According to r2SCAN+rVV10, InAlSe3 (P61) has a quadrupole coupling size (Al) of 3.40 MHz and a highest NQR line (Al) of 0.906 MHz.